Simulation summary

According to r2SCAN+rVV10, La4Ir2Br (No. 166) has an energy above the convex hull of 27 meV/atom, a cohesive energy per atom of 5.83 eV atom⁻¹, a density of states at the Fermi level of 0.59 per eV per atom, a Sommerfeld parameter γ from the bare DOS at EF of 9.73 mJ/(mol K²), a density ρ of 7.66 g/cc and a formation energy with SOC of -1.009 eV atom⁻¹.
According to r²SCAN, glassy Mo70Ge30 (at.%) (remark: a learned potential made the glass; some cells are partly ordered) has a density of states at the Fermi level of 0.63 per eV per atom and a γ_bare of 1.8 ×10⁻⁴ k_B/K per atom.
According to r²SCAN, D022-ScAl3 has an energy above the convex hull of 105 meV/atom, a cohesive energy per atom of 4.08 eV atom⁻¹, a density of states at the Fermi level of 0.47 per eV per atom, a Sommerfeld parameter γ from the bare DOS at EF of 4.44 mJ/(mol K²) and a density ρ of 2.97 g/cc. In the lab, ScAl3 (Pm-3m) shows a density of 3.032 g/cm³ (X-ray density).
At the r²SCAN level, La4NiB14 (P4/mnc) shows an energy above the convex hull of 85 meV/atom, a cohesive energy per atom of 6.15 eV atom⁻¹, a density of states at the Fermi level of 0.16 per eV per atom, a Sommerfeld parameter γ from the bare DOS at EF of 7.2 mJ/(mol K²) and a density ρ of 5.73 g/cc.
At the PBEsol+DMFT level, SrIrRhB2 (P2/c) (2 + 2 superlattice) shows a coefficient of the T-linear term in the electronic heat capacity of 2.620 mJ/(mol K²).
At the r2SCAN+rVV10 level, amorphous Ge46Te41Se13 (remark: a learned potential made the glass) shows a vibrational entropy (300 K) of 5.36 k_B per atom and a ZPE of 22.0 meV/atom.
According to PBEsol+DMFT, FeCoSi (No. 194) has a coefficient of the T-linear term in the electronic heat capacity of 71.91 mJ/(mol K²).
At the PBEsol+DMFT level, NiCo6Al (No. 123) shows a coefficient of the T-linear term in the electronic heat capacity of 77.584 mJ/(mol K²).
According to r²SCAN, Al4TiO8 (C2/m) has a constant-volume heat capacity (Cv, 50 K) of 10 J/(mol K), a constant-volume heat capacity (Cv, 100 K) of 52 J/(mol K), a constant-volume heat capacity (Cv, 200 K) of 148 J/(mol K), a constant-volume heat capacity (Cv, 298 K) of 212 J/(mol K), a constant-volume heat capacity (Cv, 600 K) of 287 J/(mol K) and a constant-volume heat capacity (Cv, 1000 K) of 309 J/(mol K).
According to PBEsol+DMFT, RuPt (No. 51) has a coefficient of the T-linear term in the electronic heat capacity of 8.310 mJ/(mol K²).
According to PBEsol+DMFT, ZrTiC (No. 59) has a coefficient of the T-linear term in the electronic heat capacity of 6.351 mJ/(mol K²).
According to r²SCAN, Zr6FeIn2 (No. 189) has an energy above the convex hull of 53 meV/atom, a cohesive energy per atom of 5.08 eV atom⁻¹, a density of states at the Fermi level of 0.78 per eV per atom, a Sommerfeld parameter γ from the bare DOS at EF of 16.56 mJ/(mol K²) and a density ρ of 7.08 g/cc.
At the r²SCAN level, RbZn4As2P (No. 123) shows a lattice vibrational entropy at 50 K of 52.0 J/(mol K), a lattice vibrational entropy at 100 K of 132.8 J/(mol K), a lattice vibrational entropy at 200 K of 248.0 J/(mol K), a lattice vibrational entropy at 298 K of 322.4 J/(mol K), a lattice vibrational entropy at 600 K of 459.2 J/(mol K) and a lattice vibrational entropy at 1000 K of 560.0 J/(mol K).
At the r²SCAN level, Mn3CoB4 (No. 6) shows an energy above the convex hull of 38 meV/atom, a cohesive energy per atom of 5.28 eV atom⁻¹, a density of states at the Fermi level of 0.32 per eV per atom, a Sommerfeld parameter γ from the bare DOS at EF of 5.92 mJ/(mol K²) and a density ρ of 6.79 g/cc.
At the r2SCAN+rVV10 level, BiMnSe3 (No. 11) shows a lattice vibrational entropy at 50 K of 40.0 J/(mol K), a lattice vibrational entropy at 100 K of 94.0 J/(mol K), a lattice vibrational entropy at 200 K of 169.0 J/(mol K), a lattice vibrational entropy at 298 K of 216.0 J/(mol K), a lattice vibrational entropy at 600 K of 302.0 J/(mol K) and a lattice vibrational entropy at 1000 K of 365.5 J/(mol K).
At the r²SCAN level, Nd5Ir2 (No. 15) (remark: 4f levels left out) shows an energy above the convex hull of 0.0 meV/atom, a density of states at the Fermi level of 0.95 per eV per atom, a Sommerfeld parameter γ from the bare DOS at EF of 15.61 mJ/(mol K²), a density ρ of 9.06 g/cc and a formation energy with SOC of -0.585 eV atom⁻¹.